Simulation summary

compound	symmetry	system	functional	result
Sc2Cu2Zn(100) surface	P4/mbm, tetragonal	3.5-Å-thick slab	mBEEF	DOS near EF (about ±0.2 eV) 0.753 states/eV per atom
TiAl2	P6/mmm, hexagonal	-	PBEsol	DOS near EF (about ±0.2 eV) 1.029 states/eV per atom; Fermi velocity averaged over the Fermi surface 2.487 10⁵ m/s